Simulation summary

With r²SCAN+rVV10, we obtain for Ga₃CsF₈ [P4/nmm, tetragonal] a hole self-trapping energy of 1.59 eV and a depth of the self-trapped hole's level of 3.05 eV.
With r²SCAN+rVV10, we obtain for K₂GeSe₃ [P2₁/c, monoclinic] a hole self-trapping energy of 0.28 eV and a depth of the self-trapped hole's level of 1.10 eV.
With r2SCAN, we obtain for GaMgSiN₃ [P2₁, monoclinic] a hole self-trapping energy of 0.34 eV and a depth of the self-trapped hole's level of 1.00 eV.